DFT results

Crystal  Symmetry  Method  Energy above hull [meV/atom]  Cohesive energy [eV/atom]  States at Fermi level [per eV per atom]  Unenhanced Sommerfeld coefficient [mJ/(mol K²)]  Density [g/cm³]  Formation energy with spin-orbit coupling [eV/atom]
Sc5Pt4Al  #123  r2SCAN meta-GGA  73  5.78  0.55  13.1  9.49  -1.120
LaRhPtAl2  #129  r2SCAN meta-GGA  21  5.57  0.49  5.80  8.53  -1.116